GdIr2Si2 (space group P4/nmm) was studied in r2SCAN+rVV10, where its largest local moment equals 7.09 Bohr magnetons, its spontaneous magnetization equals 0.00 T, its absolute value of the spin polarization at E_F equals 0.00 % and its energetic preference for ferromagnetism over the lowest-lying alternative ordering equals -9 meV per magnetic atom.
Within r2SCAN+rVV10, orthorhombic Dy5CoBi2 (space group Pnma) (remark: 4f moments left out; the magnetic order is undecided) is found to have a largest local moment of 0.75 Bohr magnetons, a spontaneous magnetization of 0.01 T, an absolute value of the spin polarization at E_F of 37 % and an energetic preference for ferromagnetism over the lowest-lying alternative ordering of 2 meV per magnetic atom.
Within r2SCAN+rVV10, orthorhombic NpI3 (space group Cmcm) is found to have a largest local moment of 3.86 Bohr magnetons and a spontaneous magnetization of 0.00 T.
trigonal Co16Ir3 (space group P-3m1) was studied in DFT (r2SCAN) (remark: the magnetic order is undecided), where its largest local moment equals 2.01 Bohr magnetons, its spontaneous magnetization equals 1.61 T, its absolute value of the spin polarization at E_F equals 46 % and its energetic preference for ferromagnetism over the lowest-lying alternative ordering equals 0.0 meV per magnetic atom.
Within DFT (r2SCAN), La2YTi2N6 (space group I4/mmm) (remark: the magnetic order is undecided) is found to have a largest local moment of 0.12 Bohr magnetons, a spontaneous magnetization of 0.04 T, an absolute value of the spin polarization at E_F of 32 % and an energetic preference for ferromagnetism over the lowest-lying alternative ordering of 0.0 meV per magnetic atom.
triclinic CoTi2WN5 (space group P1) was studied in DFT (r2SCAN) (remark: the magnetic order is undecided), where its largest local moment equals 1.84 Bohr magnetons, its spontaneous magnetization equals 0.24 T and its absolute value of the spin polarization at E_F equals 69 %.
Within DFT (r2SCAN), rhombohedral NaSr3RuO6 (space group R-3c) is found to have a largest local moment of 1.58 Bohr magnetons, a spontaneous magnetization of 0.00 T and an energetic preference for ferromagnetism over the lowest-lying alternative ordering of -21 meV per magnetic atom.
triclinic Sr3VSb3 (space group P-1) was studied in DFT (r2SCAN) (remark: the magnetic order is undecided), where its largest local moment equals 1.41 Bohr magnetons, its spontaneous magnetization equals 0.00 T and its absolute value of the spin polarization at E_F equals 0.00 %.
Within DFT (r2SCAN), tetragonal HoNi2Si3 (space group I4/mmm) (remark: 4f moments left out; the magnetic order is undecided) is found to have a largest local moment of 0.37 Bohr magnetons, a spontaneous magnetization of 0.00 T, an absolute value of the spin polarization at E_F of 0.00 % and an energetic preference for ferromagnetism over the lowest-lying alternative ordering of -1 meV per magnetic atom.
tetragonal ZrMn4Al8 (space group I4/mmm) was studied in DFT (r2SCAN), where its largest local moment equals 2.66 Bohr magnetons, its spontaneous magnetization equals 0.58 T, its absolute value of the spin polarization at E_F equals 42 % and its energetic preference for ferromagnetism over the lowest-lying alternative ordering equals 10 meV per magnetic atom.
triclinic MgMnTa2Se6 (space group P1) was studied in r2SCAN+rVV10 (remark: the magnetic order is undecided), where its largest local moment equals 4.22 Bohr magnetons, its spontaneous magnetization equals 0.11 T, its absolute value of the spin polarization at E_F equals 11 % and its energetic preference for ferromagnetism over the lowest-lying alternative ordering equals -32 meV per magnetic atom.
Within DFT (r2SCAN), rhombohedral Fe2Ru3Ge (space group R-3m) is found to have a largest local moment of 2.90 Bohr magnetons, a spontaneous magnetization of 0.66 T, an absolute value of the spin polarization at E_F of 49 % and an energetic preference for ferromagnetism over the lowest-lying alternative ordering of -43 meV per magnetic atom.
orthorhombic VWO4 (space group Pbcn) was studied in r2SCAN+U, where its largest local moment equals 1.55 Bohr magnetons, its spontaneous magnetization equals 0.55 T, its absolute value of the spin polarization at E_F equals 100 % and its energetic preference for ferromagnetism over the lowest-lying alternative ordering equals 8 meV per magnetic atom.
Within DFT (r2SCAN), NaFe6Ge6 (space group Immm) is found to have a largest local moment of 2.44 Bohr magnetons, a spontaneous magnetization of 0.00 T, an absolute value of the spin polarization at E_F of 0.00 % and an energetic preference for ferromagnetism over the lowest-lying alternative ordering of -33 meV per magnetic atom.
Within r2SCAN+U+rVV10, cubic Mg3NiO4 (space group Pm-3m) is found to have a largest local moment of 1.64 Bohr magnetons, a spontaneous magnetization of 0.00 T and an energetic preference for ferromagnetism over the lowest-lying alternative ordering of -141 meV per magnetic atom.
Within DFT (r2SCAN), triclinic AgScIr2O6 (space group P-1) is found to have a largest local moment of 0.09 Bohr magnetons, a spontaneous magnetization of 0.01 T and an absolute value of the spin polarization at E_F of 4 %.
tetragonal Nb5Ru4B (space group I4/mmm) was studied in DFT (r2SCAN) (remark: the magnetic order is undecided), where its largest local moment equals 0.15 Bohr magnetons, its spontaneous magnetization equals 0.02 T, its absolute value of the spin polarization at E_F equals 25 % and its energetic preference for ferromagnetism over the lowest-lying alternative ordering equals 3 meV per magnetic atom.
VPd5Te (space group P4/mmm) was studied in DFT (r2SCAN), where its largest local moment equals 1.91 Bohr magnetons, its spontaneous magnetization equals 0.00 T, its absolute value of the spin polarization at E_F equals 0.00 % and its energetic preference for ferromagnetism over the lowest-lying alternative ordering equals -32 meV per magnetic atom.
orthorhombic Sr3RuO5 (space group Immm) was studied in DFT (r2SCAN), where its largest local moment equals 1.08 Bohr magnetons, its spontaneous magnetization equals 0.00 T, its absolute value of the spin polarization at E_F equals 0.00 % and its energetic preference for ferromagnetism over the lowest-lying alternative ordering equals -9 meV per magnetic atom.
Within r2SCAN+rVV10, cubic SrLaMnAlO6 (space group F-43m) is found to have a largest local moment of 2.42 Bohr magnetons, a spontaneous magnetization of 0.00 T and an energetic preference for ferromagnetism over the lowest-lying alternative ordering of -17 meV per magnetic atom.
SrN2 (space group I4/mmm) was studied in r2SCAN+rVV10, where its largest local moment equals 0.26 Bohr magnetons, its spontaneous magnetization equals 0.00 T, its absolute value of the spin polarization at E_F equals 0.00 % and its energetic preference for ferromagnetism over the lowest-lying alternative ordering equals -60 meV per magnetic atom.
monoclinic Cu2Cd3O5 (space group C2/c) was studied in r2SCAN+U (remark: the magnetic order is undecided), where its largest local moment equals 0.66 Bohr magnetons, its spontaneous magnetization equals 0.19 T and its energetic preference for ferromagnetism over the lowest-lying alternative ordering equals 0.0 meV per magnetic atom.
tetragonal Zr2WO6 (space group P4_2/nmc) was studied in r2SCAN+U (remark: the magnetic order is undecided), where its largest local moment equals 1.08 Bohr magnetons, its spontaneous magnetization equals 0.24 T and its energetic preference for ferromagnetism over the lowest-lying alternative ordering equals 0.0 meV per magnetic atom.
Within DFT (r2SCAN), monoclinic Cd2Cr3IrS8 (space group C2/m) is found to have a largest local moment of 2.79 Bohr magnetons, a spontaneous magnetization of 0.00 T and an energetic preference for ferromagnetism over the lowest-lying alternative ordering of -7 meV per magnetic atom.
monoclinic V3MnC2 (space group Pc) was studied in DFT (r2SCAN), where its largest local moment equals 2.41 Bohr magnetons, its spontaneous magnetization equals 0.34 T, its absolute value of the spin polarization at E_F equals 21 % and its energetic preference for ferromagnetism over the lowest-lying alternative ordering equals 5 meV per magnetic atom.
Co2PdZn2 (space group P4/mmm) was studied in DFT (r2SCAN) (remark: the magnetic order is undecided), where its largest local moment equals 1.94 Bohr magnetons, its spontaneous magnetization equals 0.00 T, its absolute value of the spin polarization at E_F equals 0.00 % and its energetic preference for ferromagnetism over the lowest-lying alternative ordering equals -1 meV per magnetic atom.
Within DFT (r2SCAN), cubic Fe3Co4Si (space group Im-3m) is found to have a largest local moment of 3.10 Bohr magnetons, a spontaneous magnetization of 2.02 T, an absolute value of the spin polarization at E_F of 8 % and an energetic preference for ferromagnetism over the lowest-lying alternative ordering of 197 meV per magnetic atom.
orthorhombic Mn8Co6Si4Bi5 (space group Cmmm) was studied in DFT (r2SCAN), where its largest local moment equals 3.82 Bohr magnetons, its spontaneous magnetization equals 0.00 T, its absolute value of the spin polarization at E_F equals 0.00 % and its energetic preference for ferromagnetism over the lowest-lying alternative ordering equals -16 meV per magnetic atom.
monoclinic CoPdZrO6 (space group Pc) was studied in r2SCAN+U (remark: the magnetic order is undecided), where its largest local moment equals 0.42 Bohr magnetons, its spontaneous magnetization equals 0.13 T, its absolute value of the spin polarization at E_F equals 98 % and its energetic preference for ferromagnetism over the lowest-lying alternative ordering equals 0.0 meV per magnetic atom.
Within DFT (r2SCAN), Cs2KOsO6 (space group Pmn21) (remark: the magnetic order is undecided) is found to have a largest local moment of 0.79 Bohr magnetons, a spontaneous magnetization of 0.06 T and an energetic preference for ferromagnetism over the lowest-lying alternative ordering of 0.0 meV per magnetic atom.
Within DFT (r2SCAN), rhombohedral Ni2Pd3 (space group R-3m) is found to have a largest local moment of 1.11 Bohr magnetons, a spontaneous magnetization of 0.00 T, an absolute value of the spin polarization at E_F of 0.00 % and an energetic preference for ferromagnetism over the lowest-lying alternative ordering of -6.8 meV per magnetic atom.
monoclinic FeScSb2O6 (space group Pc) was studied in r2SCAN+U+rVV10, where its largest local moment equals 3.89 Bohr magnetons, its spontaneous magnetization equals 0.00 T and its energetic preference for ferromagnetism over the lowest-lying alternative ordering equals -166 meV per magnetic atom.